Computed values

Q: What does Boltzmann equation in r2SCAN+rVV10 give for InCdAgPo3 [Cm]?
A: The mean width of the phonons, as a share of their frequency, in r2SCAN with dispersion forces at 300 K is 9.8 %.